Calculated properties

1. Sc6P2SeS3 (C2/m): DFT-r2SCAN Sc 3d partial density of states at the Fermi level per eV per Sc atom 0.67, P 3p partial density of states at the Fermi level per eV per P atom 0.048, Se 4p partial density of states at the Fermi level per eV per Se atom 0.055, S 3p partial density of states at the Fermi level per eV per S atom 0.050
2. La5FePb3 (P63/mcm, hexagonal): DFT-r2SCAN La 5d partial density of states at the Fermi level per eV per La atom 0.50, La 4f partial density of states at the Fermi level per eV per La atom 0.051, Fe 3d partial density of states at the Fermi level per eV per Fe atom 0.45, Pb 6s partial density of states at the Fermi level per eV per Pb atom 0.007, Pb 6p partial density of states at the Fermi level per eV per Pb atom 0.15
3. Hf2CuAuGa2 (P3m1): DFT-r2SCAN Hf 5d partial density of states at the Fermi level per eV per Hf atom 0.49, Cu 3d partial density of states at the Fermi level per eV per Cu atom 0.087, Au 5d partial density of states at the Fermi level per eV per Au atom 0.076, Ga 4s partial density of states at the Fermi level per eV per Ga atom 0.006, Ga 4p partial density of states at the Fermi level per eV per Ga atom 0.098
4. Rh2Ga2Ge (P-3m1, trigonal): DFT-r2SCAN Rh 4d partial density of states at the Fermi level per eV per Rh atom 0.56, Ga 4s partial density of states at the Fermi level per eV per Ga atom 0.099, Ga 4p partial density of states at the Fermi level per eV per Ga atom 0.22, Ge 4s partial density of states at the Fermi level per eV per Ge atom 0.13, Ge 4p partial density of states at the Fermi level per eV per Ge atom 0.25
5. Hf2Ag3 (P4/nmm): DFT-r2SCAN Hf 5d partial density of states at the Fermi level per eV per Hf atom 0.42, Ag 4d partial density of states at the Fermi level per eV per Ag atom 0.022
6. Ti2RhSi2 (C2/m, monoclinic): DFT-r2SCAN Ti 3d partial density of states at the Fermi level per eV per Ti atom 1.18, Rh 4d partial density of states at the Fermi level per eV per Rh atom 0.46, Si 3p partial density of states at the Fermi level per eV per Si atom 0.15
7. CaCu2In3 (P6/mmm, hexagonal): DFT-r2SCAN Ca 3d partial density of states at the Fermi level per eV per Ca atom 0.29, Cu 3d partial density of states at the Fermi level per eV per Cu atom 0.072, In 5s partial density of states at the Fermi level per eV per In atom 0.057, In 5p partial density of states at the Fermi level per eV per In atom 0.29
8. CaNiSn (C2/m, monoclinic): DFT-r2SCAN Ca 3d partial density of states at the Fermi level per eV per Ca atom 0.34, Ni 3d partial density of states at the Fermi level per eV per Ni atom 0.54, Sn 5s partial density of states at the Fermi level per eV per Sn atom 0.050, Sn 5p partial density of states at the Fermi level per eV per Sn atom 0.46